- rhombohedral ScInS₂ (R3m, No. 160): HSE06 with spin–orbit coupling S_undoped(600 K) 119 μV K⁻¹, S_undoped(900 K) 114 μV K⁻¹
- BaPdF4 (I4/mcm): r2SCAN with spin–orbit coupling (remark: The undoped crystal's own electrons and holes change the coefficient by 10 μV/K or more up to 10¹⁸ per cm³ at 900 K, and the second set's often at heavier doping and lower temperature too. Those values hang on the gap, and on giving electrons and holes the same relaxation time. r2SCAN usually makes a gap too narrow. HSE06 gives these bands a gap of 3.75 eV; The holes are so heavy that they may hop rather than move in bands, which the calculation assumes) S_undoped(900 K) -927 μV K⁻¹
- BaYAgSe2S (Cmcm): r2SCAN with spin–orbit coupling thermoelectric power of the undoped crystal parallel to the a axis at 900 K -328 μV K⁻¹, S_b (undoped, 900 K) -70 μV K⁻¹, intrinsic c-axis thermopower at 900 K -133 μV K⁻¹
- tetragonal Ca₃BN₃ (P4/mmm, No. 123): HSE06 with spin–orbit coupling thermoelectric power of the undoped crystal parallel to the a axis at 900 K 25 μV K⁻¹, intrinsic c-axis thermopower at 900 K -841 μV K⁻¹
- trigonal WMo₂Te₆ (P3m1, No. 156): HSE06 with spin–orbit coupling thermoelectric power of the undoped crystal parallel to the a axis at 600 K 124 μV K⁻¹, thermoelectric power of the undoped crystal parallel to the a axis at 900 K 51 μV K⁻¹
- CaIrIn4 (Pmma): r2SCAN with spin–orbit coupling (remark: The undoped crystal's own electrons and holes change the coefficient by 10 μV/K or more up to 10²¹ per cm³ at 300 K, up to 10²¹ at 600 K and up to 10²¹ at 900 K, and the second set's often at heavier doping and lower temperature too. Those values, of which some even have their sign reversed, hang on the overlap, and on giving electrons and holes the same relaxation time. HSE06 gives these bands no gap) S_undoped(300 K) 0 μV K⁻¹, S_undoped(600 K) 2 μV K⁻¹, S_undoped(900 K) 3 μV K⁻¹
- orthorhombic BaCuScTeSe₂ (Cmcm, No. 63): r2SCAN with spin–orbit coupling (remark: The undoped crystal's own electrons and holes change the coefficient by 10 μV/K or more up to 10¹⁸ per cm³ at 600 K and up to 10¹⁹ at 900 K, and the second set's often at heavier doping and lower temperature too. Those values hang on the gap, and on giving electrons and holes the same relaxation time. r2SCAN usually makes a gap too narrow. HSE06 gives these bands a gap of 0.93 eV) S_undoped(300 K) 276 μV K⁻¹, S_undoped(600 K) 120 μV K⁻¹, S_undoped(900 K) 71 μV K⁻¹
- tetragonal Ag₂CdGeTe₄ (I4̄, No. 82): HSE06 with spin–orbit coupling S_undoped(600 K) -290 μV K⁻¹, S_undoped(900 K) -135 μV K⁻¹